Simulation summary

hexagonal AgAuSe4Y2 [P-6m2] by r2SCAN+rVV10 -> computed lowest direct energy gap with spin–orbit effects 1.54 eV
portlandite CaH2O2 by MS1 (remark: doubtful: it includes the strain energy of another functional's geometry) -> formation energy -1.92 eV per atom; vs observed: formation enthalpy -235.5 kcal/mol (CdI2 type, 298 K)
Ta4Co5Sb5 [I-4] by r²SCAN -> stiffness coefficient c16 3.6 GPa
P213 OsSi(100) on P42/mnm SnO2(100) by r2SCAN+rVV10 -> work of separation per unit area 2.18 J m⁻², shortest film–substrate distance 1.63 Å, interface dipole -1.29 eV
orthorhombic IrO3Sr2(100) slab [Immm], d_slab = 3.6 Å by HSE -> computed bandgap energy 0.00 eV
tetragonal ClCu2O8Pb2RuSr2 [P4/mmm] by r²SCAN -> minimum Ru–O interatomic distance 1.93 Å, minimum Cu–O interatomic distance 1.94 Å, minimum Pb–O interatomic distance 2.44 Å, minimum Sr–O interatomic distance 2.75 Å, minimum Pb–Cl interatomic distance 3.35 Å
tetragonal BaGe4Pd4 [I4/m] by r²SCAN -> Ba 5p electron count per atom (filled states) 6.0, Ba 5p-band center vs. E_F (occupied states) -13.87 eV, Pd 4d electron count per atom (filled states) 9.3, Pd 4d-band center vs. E_F (occupied states) -3.70 eV, Ge 4s electron count per atom (filled states) 1.6, Ge 4s-band center vs. E_F (occupied states) -8.64 eV
monoclinic AgCrO4 [C2/m] by r2SCAN+rVV10 shifted to the HSE06 gap -> RI (long-wavelength limit) 2.47, high-frequency relative permittivity 6.09, refractive index at 589 nm 2.80, optical anisotropy Δn in the long-wavelength limit 0.620, birefringence at 589 nm 1.481, direct optical absorption onset E_onset at 1 μm⁻¹ 1.99 eV